Simulation summary

Compound  Symmetry  Functional  Result
LuBiF6  P-6m2  DFT (r2SCAN)  conventional cell volume (Z = 1) 95.92 Å³
Ga₂GeTe  #122  PET-OMat-S (machine-learned potential)  volume of the unit cell 444.9 Å³; number of atoms in the cell 16
fluorite americium(IV) oxide  -  PBEsol+U  unit-cell volume 157.2 Å³; number of formula units Z 4; volume per atom 13.10 Å³
AlMnNbPt  #216  DFT (LDA)  cell volume (Z = 4) 226.2 Å³
Ag₂GaO₄Tl  #164  PET-MAD-S 1.6 (machine-learned potential)  unit cell volume 111.5 Å³; number of atoms in the cell 8
IrSn₂  #225  PW91  cell volume (12 atoms) 267.1 Å³
B2 AuZn  Pm-3m  rSCAN  unit-cell volume 31.34 Å³; number of formula units Z 1
PtAgCu2  P2  EAM (force field)  cell volume (Z = 2) 109.2 Å³; volume per atom 13.64 Å³
HgSeTe₃Zn₃  #160  DFT (r2SCAN)  volume of the unit cell (hexagonal axes, 24 atoms) 688.5 Å³
Ga₈S₅SeTe₂  #156  PBE+D3(BJ)  volume of the conventional unit cell 382.5 Å³; number of formula units Z 1
aluminium  -  DFT (LDA)  unit-cell volume 62.97 Å³; number of atoms in the cell 4
Fe9Ga2Ge  I4/mmm  PET-OMat-S (machine-learned potential)  unit cell volume 282.3 Å³; number of formula units Z 2; volume per atom 11.76 Å³
Al₃NiPdPtZr₃  #189  DFT-PBEsol  volume of the conventional unit cell (Z = 2) 302.3 Å³; volume per atom 16.79 Å³
Cd₃Na₂Te₄  #215  r²SCAN+rVV10  volume of the unit cell (Z = 1) 305.2 Å³; volume per atom 33.91 Å³
SbSc₅Te₄  #166  r²SCAN+rVV10  volume of the unit cell (hexagonal axes, Z = 3) 761.7 Å³
VSeBr  Pmmn  DFT (r2SCAN)  volume of the conventional unit cell (6 atoms) 150.9 Å³
Al₂As₅BGa₂  #160  r²SCAN50  unit cell volume (hexagonal axes) 614.7 Å³; number of atoms in the cell 30
CdZn2Te3  P3m1  bond-order (force field)  unit cell volume (6 atoms) 176.8 Å³
half-Heusler GeNiTi  #216  PET-OMat-S (machine-learned potential)  unit-cell volume 181.5 Å³; number of formula units Z 4
I₄InLiO₁₂  #2  PET-MAD-S 1.6+D3(BJ) (machine-learned potential)  unit cell volume (Z = 1) 264.5 Å³; volume per atom 14.69 Å³
MgMnTi4O8  F-43m  MACE-MPA-0 (machine-learned potential)  volume of the unit cell (56 atoms) 637.3 Å³; volume per atom 11.38 Å³
AlFeLa₂O₆  #148  DFT (r2SCAN)  conventional cell volume (hexagonal axes, 30 atoms) 346.5 Å³; volume per atom 11.55 Å³
BaNbO₆Ta  #174  DFT-PBEsol  cell volume V (18 atoms) 276.5 Å³; volume per atom 15.36 Å³
iridium  #225  DFT (r2SCAN)  conventional cell volume (104 atoms) 1513 Å³
AsCu₃K₂PRb  #160  MACE-MPA-0 (machine-learned potential)  unit cell volume (hexagonal axes) 609.8 Å³; number of atoms in the cell 24
TaV2C3  Immm  PET-MAD-S 1.6 (machine-learned potential)  unit cell volume 116.7 Å³; number of atoms in the cell 12
Mn₃RhTe₈  #166  r²SCAN+rVV10  volume of the unit cell (hexagonal axes) 958.0 Å³; number of atoms in the cell 36
MgS₂Zn  #115  DFT (LDA)  unit cell volume (4 atoms) 80.50 Å³
Rh2AgSn2  P4/mbm  DFT (r2SCAN)  cell volume V (Z = 2) 176.4 Å³
C₃Hf₃N₃Ti₂Zr  #157  PET-OMAD-S (machine-learned potential)  unit cell volume 134.6 Å³; number of formula units Z 1; volume per atom 11.21 Å³
Ca₂P₂Zn  #139  PBEsol+D3(BJ)  unit cell volume 236.3 Å³; number of atoms in the cell 10; volume per atom 23.63 Å³
Sc3RuPt2  P4/mmm  r²SCAN+D3(BJ)+SOC  cell volume (6 atoms) 100.9 Å³